compound, space group, theory, result
Pb6SSe4Te, P3m1, DFT (LDA), volume of the unit cell (12 atoms) 328.8 Å³
SnInNaSb, "R-3m, No. 166", r²SCAN+rVV10, "conventional cell volume (hexagonal axes, 24 atoms) 765.1 Å³"
AlP3, "R-3m, No. 166", DFT-r2SCAN, unit cell volume (hexagonal axes) 410.9 Å³; number of formula units Z 6
Mn2Ni2SiSb, I-42d, DFT-r2SCAN, volume of the conventional unit cell 367.4 Å³; number of atoms in the cell 24
GaAl4Pt, "P4/mmm, No. 123", BEEF-vdW, unit cell volume (Z = 1) 109.0 Å³; volume per atom 18.16 Å³
TiBaO3, "R-3, No. 148", DFT-HSE06, volume of the unit cell (hexagonal axes) 430.2 Å³; number of atoms in the cell 30; volume per atom 14.34 Å³
TiMnN2, "I41/amd, No. 141", DFT-r2SCAN, unit cell volume 152.8 Å³; number of atoms in the cell 16
Ga2Rh2Mg, "P4/mbm, No. 127", DFT-r2SCAN, unit cell volume (10 atoms) 150.1 Å³
C18H12N2Te2, "C2, No. 5", r²SCAN+D3(BJ), conventional cell volume (Z = 2) 765.1 Å³
HgSn2O2Cl2, "C2/m, No. 12", MACE-MPA-0 (machine-learned potential), volume of the unit cell 325.9 Å³; number of formula units Z 2
AlNiAgHf, "P63mc, No. 186", AM05, unit cell volume 126.6 Å³; number of atoms in the cell 8
Magnéli phase V4O7, -, revPBE+D3, unit cell volume (Z = 2) 219.3 Å³
MgCdSSe, "P3m1, No. 156", DFT-PBEsol, unit-cell volume (4 atoms) 101.6 Å³
SrCrTeF, P4/nmm, DFT-r2SCAN, volume of the unit cell 174.9 Å³; number of atoms in the cell 8; volume per atom 21.86 Å³
Mg3Se2S, "Immm, No. 71", r²SCAN+rVV10, volume of the conventional unit cell 231.2 Å³; number of formula units Z 2
Ta2P, "P-62m, No. 189", revTPSS, unit cell volume (Z = 3) 137.9 Å³
Ni2BaS3, "P41212, No. 92", DFT-r2SCAN, volume of the unit cell 504.2 Å³; number of atoms in the cell 24
Sr8Ca7CrO16, P-1, r²SCAN0, unit cell volume 488.3 Å³; number of formula units Z 1
LaYTi2O6, Fm-3m, revPBE, unit cell volume (40 atoms) 492.2 Å³; volume per atom 12.30 Å³
NiHfSi, "Pnma, No. 62", DFT-PBEsol, unit cell volume (Z = 4) 170.9 Å³
Ga4ZnMn5, "P4/mmm, No. 123", SevenNet-0 (machine-learned potential), cell volume (10 atoms) 134.2 Å³; volume per atom 13.42 Å³
Zr3C2N, "P-3m1, No. 164", DFT-r2SCAN, volume of the unit cell (Z = 1) 76.55 Å³
V2ScMgN, "P4/mmm, No. 123", PET-MAD-S 1.6 (machine-learned potential), volume of the conventional unit cell (5 atoms) 71.50 Å³
Al2PtRhLa, "P4/nmm, No. 129", DFT-r2SCAN, unit cell volume 191.2 Å³; number of atoms in the cell 10; volume per atom 19.12 Å³